Calculated properties

formula & symmetry & theory & result \\
\hline
Pb$_4$HgSe$_4$Te & I4mm, no. 107 & GFN1-xTB (tight binding) & unit cell volume 528.8 Å³; number of formula units Z 2 \\
SnPb$_2$CaTe$_2$Se$_2$ & P4/mmm, no. 123 & r²SCAN+rVV10 & unit cell volume 244.3 Å³; number of atoms in the cell 8 \\
Ti$_3$HfAs$_2$ & I4mm, no. 107 & r2SCAN & unit cell volume 200.2 Å³; number of formula units Z 2 \\
W$_2$Co$_2$TiHf & Imm2, no. 44 & PBEsol & unit cell volume 178.7 Å³; number of formula units Z 2; volume per atom 14.89 Å³ \\